DFT results

rVV10 predicts that C6H6IN [P21/m] has a volume of 11.6 Å³ per atom.
r²SCAN gives PtTi5 [Cmmm] a plasma frequency of 2.49 eV, a rms Fermi velocity of 2.36 ×10⁵ m/s, a resistivity times mean free path of 21.4 ×10⁻¹⁶ Ω m², a lowest plasma frequency of 2.16 eV, a highest plasma frequency of 2.81 eV and a resistivity times mean free path along best axis of 19.2 ×10⁻¹⁶ Ω m².
r2SCAN+rVV10 gives C4H6BF4LiO2 [P212121] a shear modulus of 5.3 GPa, a Young's modulus of 13.8 GPa, a Poisson ratio of 0.29, a density of 1.74 g/cm³, a hydrostatic bulk modulus of 11.0 GPa and a universal anisotropy index of 2.2.
r2SCAN+U predicts that Ni4BiO8 [R-3] has an elastic constant (C15) of -2.8 GPa.